{"formula": "RbNaTiO₃", "sg": "#15", "case": "free carriers (electrons)", "xc": "HSE06 + SOC", "Seebeck coefficient S at T = 900 K and doping concentration 1e+18 cm⁻³ [μV K⁻¹]": -743, "Seebeck coefficient S at T = 900 K and doping concentration 1e+19 cm⁻³ [μV K⁻¹]": -544, "Seebeck coefficient S at T = 900 K and doping concentration 1e+20 cm⁻³ [μV K⁻¹]": -347, "Seebeck coefficient S at T = 900 K and doping concentration 1e+21 cm⁻³ [μV K⁻¹]": -158}
{"formula": "VCrMnSi", "sg": "#216", "xc": "HSE06", "calculated band-gap energy [eV]": 0.0}
{"formula": "Ca₃Pt₇Al₂ (011̄2)", "sg": "#166", "case": "Pt₂Al-terminated, with Ca beneath", "xc": "r²SCAN", "surface energy per unit area [J/m^2]": 1.4}
{"formula": "SrLaON", "sg": "#160", "xc": "r²SCAN", "principal EFG component Vzz at the N site [×10²¹ V/m²]": 1.41, "EFG asymmetry parameter η at the N site": 0.00, "absolute value of the nuclear quadrupole coupling constant of nitrogen [MHz]": 0.697, "frequency of the uppermost N NQR line [MHz]": 0.523}
{"formula": "Tl2TcCl2F4", "sg": "C2/m", "xc": "HSE06", "calculated minimum vertical gap between the valence and conduction bands [eV]": 3.48}
{"formula": "ZnVO₃", "sg": "#2", "xc": "r2SCAN+U", "magnetic Curie temperature [K]": 18, "T_ord (mean field) [K]": 42, "Curie–Weiss θ [K]": 42, "spin wave (SW) bandwidth WSW [meV]": 41, "magnon stiffness constant D [meV Å²]": 26, "exchange stiffness [pJ/m]": 0.15}
{"formula": "RbMg₄As₂P", "sg": "#123", "xc": "r2SCAN+rVV10", "E above hull [meV per atom]": 26, "cohesive energy Ec [eV per atom]": 3.02, "mass per unit volume [g/cc]": 3.02}
{"formula": "LaYZn₂In₂", "sg": "#164", "xc": "r²SCAN", "resistivity × MFP, worst axis [×10⁻¹⁶ Ω m²]": 37.8}
{"formula": "Ni3Cu", "sg": "P-6m2", "xc": "r²SCAN", "unscreened free-carrier plasma energy ħω_p [eV]": 4.95, "lowest unscreened intraband plasma energy over electric-field directions [eV]": 3.50, "negative of the ratio of the real to the imaginary part of the permittivity at 633 nm": 0.67, "αs (opaque sample) [%]": 29, "daylight transmission at 10 nm thickness [%]": 20, "width of the hyperbolic region [eV]": 0.00}
{"formula": "Ba2Ga2SiO7", "sg": "P21", "case": "electrons", "xc": "r2SCAN + SOC", "Seebeck coefficient S at T = 600 K and doping concentration 1e+18 cm⁻³ [μV K⁻¹]": -471, "Seebeck coefficient S at T = 600 K and doping concentration 1e+19 cm⁻³ [μV K⁻¹]": -277, "Seebeck coefficient S at T = 600 K and doping concentration 1e+20 cm⁻³ [μV K⁻¹]": -109}
{"formula": "ScAl₇N₈", "sg": "#8", "case": "nitrogen-on-aluminum antisite (N_Al), on the 2a site, fractional coordinates 0.51, 0, 0.01", "xc": "HSE06", "charge-state transition level (+/2+) referenced to the VBM [eV]": 1.42, "charge-state transition level (+/2+) under the CBM [eV]": 3.96, "charge-state transition level (0/+) referenced to the VBM [eV]": 1.45, "charge-state transition level (0/+) under the CBM [eV]": 3.93, "charge-state transition level (-/0) referenced to the VBM [eV]": 2.72, "charge-state transition level (-/0) under the CBM [eV]": 2.66}
{"formula": "Cu₃GeO₅", "sg": "#2", "xc": "r²SCAN", "largest site-resolved magnetic moment [μB]": 0.62, "μ0M [T]": 0.00, "energy of the lowest non-ferromagnetic order relative to the ferromagnetic state [meV per magnetic atom]": -68}
{"formula": "zinc-blende silicon carbide", "case": "rhodium substituting for silicon (Rh_Si), growth conditions most conducive to defect formation", "xc": "r2SCAN with HSE06 band edges", "remark": "further charges may be stable", "formation energy for EF in the middle of the band gap [eV]": 4.22}
{"formula": "Cu₂HgSnTe₃Se", "sg": "#8", "case": "holes", "xc": "r2SCAN + SOC", "remark": "The undoped crystal's own electrons and holes change the coefficient by 10 μV/K or more up to 10²⁰ per cm³ at 300 K, up to 10²⁰ at 600 K and up to 10²⁰ at 900 K, and the second set's often at heavier doping and lower temperature too. Those values, of which some even have their sign reversed, hang on the overlap, and on giving electrons and holes the same relaxation time. r2SCAN can close a real gap. HSE06 gives these bands a gap of 0.15 eV", "peak τ-scaled power factor σS²/τ at 300 K [×10¹⁰ W/(m K² s)]": 6.0, "peak τ-scaled power factor σS²/τ at 600 K [×10¹⁰ W/(m K² s)]": 22, "peak τ-scaled power factor σS²/τ at 900 K [×10¹⁰ W/(m K² s)]": 39}
{"formula": "Cu₂HfTe₃", "sg": "#12", "xc": "PBEsol", "remark": "doubtful: the gap is so narrow that the bands may be crossed or inverted", "calculated Eg (direct) [eV]": 0.249}
{"formula": "CaRu₂O₅", "sg": "#63", "xc": "r²SCAN", "enthalpy of formation [eV per atom]": -1.6}